r2SCAN with HSE06 band edges run on Ga3O3(PO4) (R3m) finished: depth of the n-type pinning level below EC = -0.17 eV